Calculated properties

non-crystalline silicon boron zirconium aluminum oxynitride (B/(Si+B+Zr+Al) = 0.3, Zr/(Si+B+Zr+Al) = 0.09, Al/(Si+B+Zr+Al) = 0.05, N/(N+O) = 0.16)
functional: r2SCAN with HSE06's shift
remark: a learned potential made the glass
calculated Tauc gap: 4.992 eV
refractive index at 633 nm: 1.628

non-crystalline Ge0.08Sb0.22S0.7
functional: r2SCAN with HSE06's shift
remark: a learned potential made the glass; this method failed a lab check: Tauc gap, between like materials
calculated Tauc gap: 2.029 eV

amorphous Si57Ca27Ge16 oxide
functional: r2SCAN with HSE06's shift
remark: a learned potential made the glass
calculated Tauc gap: 5.788 eV
refractive index at 633 nm: 1.593

non-crystalline In0.05As0.32Se0.63
functional: r2SCAN with HSE06's shift
remark: a learned potential made the glass; this method failed a lab check: Tauc gap, between like materials
calculated Tauc gap: 1.520 eV

amorphous 62.4SiO₂-15.6B₂O₃-16.2ZnO-5.8CaO (mol%)
functional: r2SCAN with HSE06's shift
remark: a learned potential made the glass
calculated Tauc gap: 5.897 eV
refractive index at 633 nm: 1.509

non-crystalline Ta0.59La0.36Hf0.05O2.11
functional: r2SCAN with HSE06's shift
remark: a learned potential made the glass
calculated Tauc gap: 5.12 eV
refractive index at 633 nm: 2.061

amorphous Al47Y27Si26 oxynitride with 31% N
functional: r2SCAN with HSE06's shift
remark: a learned potential made the glass
calculated Tauc gap: 4.510 eV
refractive index at 633 nm: 1.878

non-crystalline Hf0.67Lu0.18Ta0.09La0.06O1.93
functional: r2SCAN with HSE06's shift
remark: a learned potential made the glass
calculated Tauc gap: 5.314 eV
refractive index at 633 nm: 2.079